Calculated properties

When non-crystalline In24Al13Zn3.7O59.3 is calculated with r2SCAN with HSE06's shift (remark: a learned potential made the glass), the theoretical Tauc gap is 2.57 eV and the refractive index at 633 nm is 1.960.

When the (11-20) surface of CaMg2AsSb [P3m1] (6.7 Å film) is calculated with r²SCAN, the surface electron affinity is 3.34 eV.

When Li2MnTiSe4 [P2/m, No. 10] is calculated with HSE, the theoretical band gap is 0.00 eV.

We ran r²SCAN on NaLi3MnN3 [R-3, No. 148] and found that its field gradient Vzz (Na) is -0.24 ×10²¹ V/m², its field gradient's asymmetry (Na) is 0.00, its quadrupole coupling size (Na) is 0.611 MHz, its highest NQR line (Na) is 0.306 MHz, its field gradient Vzz (Li) is -0.14 ×10²¹ V/m² and its field gradient's asymmetry (Li) is 0.51.

We ran r2SCAN+SOC on a Hf2AlB6(10-10) slab [P6/mmm, No. 191] (slab thickness = 4.6 Å) (remark: doubtful: it includes the strain energy of another functional's geometry) and found that its surface energy is 3.36 J/m².

When Mg5PdIn2 [I4/mmm, No. 139] is calculated with HSE (remark: doubtful: it includes the strain energy of another functional's geometry), the energy of mixing from Pd3In and Mg3In in the Pm-3m structure is -52.30 meV/atom.

We ran HSE on Mg3Be8Al6Ge2N16 [P-3m1, No. 164] and found that its complexity factor of the electrons in HSE06 is 1.2, its electron mass in HSE06, in the lightest direction is 0.30 mₑ, its electron mass in HSE06, in the heaviest direction is 0.93 mₑ, its least vertical distance from the electrons' band to the next, near its edge, in HSE06 is 0.56 eV, its assured complexity factor of the electrons in HSE06 is 1.2 and its assured density-of-states mass of the electrons in HSE06 is 0.43 mₑ.

When a Cs3Mo2N5(11-23) slab [R-3c, No. 167] is calculated with r²SCAN, the surface energy is 0.76 J/m².

When zirconium disulfide [P63mc, No. 186] (temp. 300 K) is calculated with r2SCAN+rVV10, the median free path (heat carriers) is 65 nm, the median speed (heat carriers) is 3.8 km/s and the median lifetime (heat carriers) is 18 ps.

We ran r2SCAN+rVV10 on palladium(II) fluorosulfate [P-3, No. 147] and found that its energy above hull is 0.0 meV/atom, its cohesive energy is 4.06 eV/atom and its density is 3.40 g/cm³.

We ran r²SCAN on Sc2CoGa2 [C2/m, No. 12] and found that its shear modulus is 41.3 GPa, its Young's modulus is 108 GPa, its Poisson ratio is 0.31, its density is 5.51 g/cm³, its hydrostatic bulk modulus is 91.9 GPa and its universal anisotropy index is 2.4.

We ran GGA-PBEsol on SrIrCuZn [R3m, No. 160] (uniaxially strained by -1.5% along [1-100]) and found that its volume is 20.6 Å³ per atom.

When K2Ni(NO3)4 [Cc, No. 9] is calculated with r2SCAN+U, the theoretical least direct gap is 3.52 eV.

When Ca4N2S [Pnma, No. 62] is calculated with r2SCAN+rVV10, the shear modulus is 47 GPa and the Young's modulus is 117 GPa.

When Y4In2O [P21/m] (+2% biaxial strain in the (001) plane) is calculated with r²SCAN, the lattice constant a is 6.491 Å, the lattice constant b is 6.995 Å, the lattice constant c is 9.033 Å, the density is 5.275 g/cm³, the mean distance to the nearest neighbour is 2.477 Å and the shortest distance from Y to its first shell of neighbours is 2.197 Å.

We ran GGA-PBEsol on SrSnS2 [R-3m, No. 166] and found that its lowest optical phonon at the zone centre (negative if imaginary) is 55.42 cm⁻¹.

When La7BiBr12 [R-3m] is calculated with r2SCAN+rVV10, the field gradient Vzz (Bi) is 36.0 ×10²¹ V/m², the field gradient's asymmetry (Bi) is 0.00, the quadrupole coupling size (Bi) is 368 MHz and the highest NQR line (Bi) is 61.3 MHz.

We ran HSE on SrCu(OH)4·H2O [P2/c, No. 13] and found that its theoretical band gap is 4.31 eV.

When Cs2NaCrF6 [R-3m] (at 300 K) is calculated with r2SCAN+U, the lattice thermal conductivity is 1.3 W/(m K), the isotopically pure lattice thermal conductivity is 1.3 W/(m K), the lattice thermal conductivity in 100 nm grains is 1.0 W/(m K), the lattice thermal diffusivity is 0.59 mm²/s, the isochoric heat capacity is 2.15 MJ/(m³ K) and the heat capacity weighted anharmonic linewidth percent of frequency is 4.9.

When Mn6C2O [P42/mnm, No. 136] is calculated with HSE, the net magnetic moment is 2.23 μB per atom.

When NaBeSb [P63/mmc, No. 194] is calculated with HSE06 + spin-orbit coupling, the undoped carriers of each sign (900 K) is 4.4e+16 per cm³.

When LaThB4C2 [Pbam, No. 55] is calculated with r²SCAN, the shear modulus is 117 GPa and the Young's modulus is 287 GPa.

We ran HSE06 + spin-orbit coupling on free holes in In3SiF7 [Cm, No. 8] and found that its Seebeck coefficient at 300 K (doping 1e+18 per cm³) is 639 μV/K, its Seebeck coefficient at 300 K (doping 1e+19 per cm³) is 441 μV/K, its Seebeck coefficient at 300 K (doping 1e+20 per cm³) is 243 μV/K and its Seebeck coefficient at 300 K (doping 1e+21 per cm³) is 63 μV/K.

We ran r²SCAN on ScHfCo4 [F-43m] and found that its interband ε2 (3 eV) is 16 and its interband ε2 (5 eV) is 8.4.

We ran r²SCAN on Zn3Al2S6 [R3, No. 146] and found that its static dielectric constant is 8.0.

When Y3Co4B4C3 [I4/mmm, No. 139] is calculated with r²SCAN, the absorption of a small sphere in water (400 to 700 nm) is 18 μm²/μm³ and the absorption of a small sphere in water (700 to 1350 nm) is 5.7 μm²/μm³.

We ran r2SCAN+rVV10 on P63/mmc Ta3AlC2(0001) on I4/mmm MoSi2(001) and found that its work of separation is 4.71 J/m², its shortest distance across is 2.41 Å and its contact potential is 0.486 eV.

We ran r2SCAN+rVV10 on alpha-manganese telluride [P63/mmc, No. 194] (temp. 300 K) and found that its median free path (heat carriers) is 6.7 nm, its median speed (heat carriers) is 1.9 km/s and its median lifetime (heat carriers) is 3.2 ps.

When lead ferrocyanide [P-3, No. 147] is calculated with r2SCAN+rVV10 shifted to the HSE06 gap, the refractive index at 589 nm (across c) is 2.09 and the refractive index at 589 nm (along c) is 1.99.

We ran r²SCAN on Co3PtCu [R3m, No. 160] (at 7.5 GPa) and found that its volume is 11.8 Å³ per atom.

When Ag2CdSiS4 [I-42m, No. 121] is calculated with r²SCAN, the rms displacement at 298 K (S, c) is 0.123 Å and the rms displacement at 298 K (S, perpendicular to c) is 0.127 Å.

When YCu4Si2 [Cmmm, No. 65] is calculated with r²SCAN, the interband ε2 (0.5 eV) is 58, the interband ε2 (0.75 eV) is 25, the interband ε2 (1 eV) is 24, the interband ε2 (1.25 eV) is 18, the interband ε2 (1.5 eV) is 12 and the interband ε2 (2 eV) is 11.